Crystal	Symmetry	System	Functional	Work function φ [eV]
Ca2Pt2Cd	Immm	(011) surface, ending in Pt over Ca	r²SCAN	3.20
barium iridium phosphide (BaIrP)	P213, no. 198	(110) surface plane	r2SCAN+rVV10	1.98